Calculated properties

Calculations on SrMg₂Au (Cmcm) with PBEsol with spin–orbit coupling yield a ρ (I ∥ a) at room temperature of 17 micro-ohm cm, an electrical resistivity along the b axis at room temperature of 35 micro-ohm cm and a ρ (I ∥ c) at room temperature of 30 micro-ohm cm.